r²SCAN with HSE06 band edges predicts that the a-SiO₂–AlOs interface (remark: a learned potential made the glass; doubtful) has a hole barrier of 5.225 eV. r²SCAN with HSE06 band edges predicts that the a-Al₂O₃–crystalline Ti₃AlC₄ interface, with 2 O/nm² at the interface (remark: a learned potential made the glass; doubtful) has a hole barrier of 4.797 eV. r²SCAN with HSE06 band edges gives the W–Cd₂SeTe(001) interface (remark: this method failed a lab check: a barrier's change between two contacts on one III–V crystal; this method failed a lab check: a barrier's change between two nitrides or other such compounds on Si or Ge) a hole barrier of 0.76 eV. r²SCAN with HSE06 band edges gives the a-HfO₂–largely disordered NiZr interface, with 2 O/nm² at the interface (remark: a learned potential made the glass; doubtful) a hole barrier of 4.333 eV. r²SCAN with HSE06 band edges gives the a-HfSiO₄–largely disordered La₃Os interface (remark: a learned potential made the glass; doubtful) a hole barrier of 5.156 eV. r²SCAN with HSE06 band edges predicts that the a-Al₂O₃–ScTa interface (remark: a learned potential made the glass; doubtful) has a hole barrier of 4.80 eV. r²SCAN with HSE06 band edges gives the a-HfO₂–Sb₃Al interface (remark: a learned potential made the glass; doubtful) a hole barrier of 4.116 eV. r²SCAN with HSE06 band edges gives the a-HfO₂–Ti₃W interface (remark: a learned potential made the glass; doubtful) a hole barrier of 4.28 eV.